Calculated properties

We ran r²SCAN on Hf4BiAs2P [P-6m2] and found that its conventional cell volume is 165.0 Å³ and its number of atoms in the cell is 8.
When Ta2Mo3 [Fmmm] is calculated with TM, the unit cell volume (20 atoms) is 328.7 Å³.
When BSi2P [I-42d] is calculated with HSE06, the unit-cell volume is 241.3 Å³ and the number of formula units Z is 4.
When ScBi2AlO6 [R3] is calculated with PBE, the volume of the unit cell (hexagonal axes) is 403.1 Å³ and the number of atoms in the cell is 30.
When Na4In3RhSe8 [R-3m] is calculated with HSE06, the unit cell volume (hexagonal axes, Z = 3) is 1113 Å³.
When Ti4S5Te3 [P3m1] is calculated with rVV10, the volume of the unit cell is 275.3 Å³, the number of formula units Z is 1 and the volume per atom is 22.94 Å³.
When NaBaAs3O9·3H2O [P-1] is calculated with r²SCAN0, the cell volume V (46 atoms) is 594.8 Å³.
We ran PBEsol on Ti2CAs [R-3m] and found that its unit-cell volume (hexagonal axes) is 157.1 Å³ and its number of formula units Z is 3.
We ran HSE06 on Zr2PdSi2 [Immm] and found that its volume of the conventional unit cell (10 atoms) is 168.7 Å³.
When Na2SrO2 [P-3m1] is calculated with PBEsol, the unit cell volume is 75.25 Å³ and the number of formula units Z is 1.
When VPt2SSe5 [P3m1] is calculated with r²SCAN+rVV10, the unit cell volume is 183.8 Å³ and the number of formula units Z is 1.
We ran LDA on AlBN2 [R3m] and found that its cell volume (hexagonal axes, 12 atoms) is 95.43 Å³.
We ran PBEsol on La2N [R-3m] and found that its unit cell volume (hexagonal axes) is 227.8 Å³, its number of atoms in the cell is 9 and its volume per atom is 25.31 Å³.
When Cs4CuBr3 [Cmmm] is calculated with vdW-DF2, the cell volume (Z = 2) is 820.4 Å³.
We ran r²SCAN+U on Ac2CuNiO6 [Fm-3m] and found that its cell volume V (Z = 4) is 477.6 Å³ and its volume per atom is 11.94 Å³.
When Mn4N3 [P4/mmm] is calculated with r²SCAN, the cell volume V (7 atoms) is 71.05 Å³.
When CsAuHgTe2 [Cmme] is calculated with MACE-MPA-0 (machine-learned potential), the volume of the conventional unit cell (20 atoms) is 794.7 Å³.
When mercurous sulfate (Hg2SO4) [P2/c] is calculated with HSE06+D3, the volume of the conventional unit cell is 235.2 Å³ and the number of formula units Z is 2.
When RbCaAs [P4/nmm] is calculated with r²SCAN+rVV10, the unit cell volume is 206.3 Å³, the number of formula units Z is 2 and the volume per atom is 34.38 Å³.
We ran r²SCAN on CdBe3S3Te [R3m] and found that its volume of the unit cell (hexagonal axes) is 455.1 Å³ and its number of formula units Z is 3.
When NaBC [P-6m2] is calculated with r²SCAN, the volume of the conventional unit cell is 28.41 Å³ and the number of atoms in the cell is 3.
When wurtzite mercury telluride is calculated with PBEsol, the unit cell volume is 139.0 Å³ and the number of atoms in the cell is 4.
When YPt2Sn [Fm-3m] is calculated with HSE06, the conventional cell volume is 309.9 Å³, the number of formula units Z is 4 and the volume per atom is 19.37 Å³.
When Ba3PtO4 [I4/mmm] is calculated with PET-OMat-S+D3(BJ) (machine-learned potential), the conventional cell volume (16 atoms) is 294.6 Å³.